Simulation summary

Sr2FeCuO4 in C2/m, 2 + 2 superlattice by MACE-MPA-0 (machine-learned potential) (remark: not the ground state; doubtful: it relaxed to a cell whose proportions differ from the given one's by over 8%) => polycrystalline shear modulus in the Voigt-Reuss-Hill approximation 37.82 GPa, E_Hill 98.78 GPa, Hill-averaged Poisson ratio 0.306, polycrystalline longitudinal sound velocity 5.239 km s⁻¹, isotropic aggregate VS 2.771 km s⁻¹, Debye temperature from elastic constants 373.0 K
MoFe2GaN in P4/mmm, No. 123 by DFT-r2SCAN => Mo-4d N(EF) per eV per Mo atom 0.43, Fe-3d N(EF) per eV per Fe atom 0.76, Ga-4s N(EF) per eV per Ga atom 0.010, Ga-4p N(EF) per eV per Ga atom 0.11, N-2p N(EF) per eV per N atom 0.032
LaAlSn in P-6m2, No. 187 by DFT-r2SCAN => D(EF) with spin-orbit interaction 0.17 per eV per atom
NaY(BH4)4 in Cmcm, No. 63, electrons by HSE06 + SOC => thermopower at 900 K for a doping level of 1e+18 cm⁻³ -677 uV/K, thermopower at 900 K for a doping level of 1e+19 cm⁻³ -479 uV/K, thermopower at 900 K for a doping level of 1e+20 cm⁻³ -283 uV/K, thermopower at 900 K for a doping level of 1e+21 cm⁻³ -109 uV/K
Fe14GaGe in Cmmm, No. 65 by DFT-r2SCAN => magnetisation μ0M 2.21 T, electron spin polarisation at εF -32 %
YB in R-3m, No. 166 by rev-vdW-DF2 => density of states N(E) averaged over approximately EF ± 0.2 eV 0.811 states/eV per atom, Fermi-surface average of vF 3.176 10⁵ m/s
SmFeSi in P4/nmm, No. 129 by DFT-r2SCAN => bulk modulus B0 86 GPa
BaTe2F10 in C2/c, No. 15 by r2SCAN and r2SCAN+rVV10 => ε∞ 2.57, lattice contribution to the static dielectric constant 5.30, optical refractive index 1.60, linear birefringence 0.076, optical reflectivity at photon energies below Eg 0.054, optical polarizability 15.7 Å³ per formula unit
ordered BeTe0.5Se0.5 in P-4m2, No. 115 by DFT-r2SCAN => energy separation between the two highest valence bands 0.00 eV
In2Se2S in R3m by DFT-r2SCAN => bulk modulus B0 26 GPa
Sr5Cu2O8 in P4/mnc, No. 128 by r2SCANh => computed band gap 2.56 eV
ErB2C in Pmma, No. 51 by DFT-HSE06 => computed band gap 0.00 eV
ordered Hg0.4Cd0.6 in C2/m, No. 12 by DFT (LDA) (remark: doubtful: it relaxed to a cell whose proportions differ from the given one's by over 8%) => lowest optical phonon frequency at Γ (imaginary shown as negative) 50.63 cm⁻¹
CaLa3Si8 in P-4m2, No. 115 by DFT-r2SCAN => Vzz(Ca) -0.61 ×10²¹ V/m², asymmetry parameter η of the Ca EFG tensor 0.00, absolute value of the nuclear quadrupole coupling constant of calcium 0.600 MHz, highest NQR transition frequency for Ca 0.129 MHz
MgTe in F-43m, No. 216 by DFT-PBEsol (remark: doubtful: two programs disagree under PBEsol) => directionally averaged linear coefficient of thermal expansion (CTE) at 300 K 3.702 10⁻⁶/K
CoMoSeO6 in P21212 by r2SCAN+U+rVV10 => in-plane electron effective mass 1.9 m_e, electron DOS effective mass 4.7 m_e, effective density of states in the conduction band at 300 K 2.6e+20 per cm³, ΔE to next CB (same spin) 0.00 eV, effective hole mass 3.8 m_e, in-plane mh* 2.8 m_e